| formula | symmetry | functional | intraband plasma frequency [eV] | root-mean-square Fermi velocity [×10⁵ m/s] | ρ_0λ product [×10⁻¹⁶ Ω m²] | minimum plasma frequency [eV] | largest principal plasma frequency [eV] | resistivity × MFP along the best axis [×10⁻¹⁶ Ω m²] |
|---|---|---|---|---|---|---|---|---|
| V3Ru4Ga | Pmmm | r2SCAN | 3.95 | 3.06 | 11.0 | 2.31 | 4.64 | 8.18 |